| formula | space group | functional | remark | result |
|---|---|---|---|---|
| orthorhombic MgCO₃ (magnesium carbonate) | Cmcm | r2SCAN+rVV10 | - | magnetic moment per formula unit 0.00 μB |
| rhombohedral Be₂Na₃F₈ | R3̄m | DFT-r2SCAN | - | total magnetic moment per formula unit 1.00 μB |
| monoclinic FeLiOF₂ | C2/c | DFT-r2SCAN | - | magnetic moment 0.00 μB per formula unit |
| trigonal NiCdS₂ | P3m1 | AM05 | another spin order may be lower | total spin moment 1.23 μB per formula unit |